BaMg₂Au₄Zn (R3̄m, No. 166) / r2SCAN meta-GGA / enthalpy of formation: -0.55 eV atom⁻¹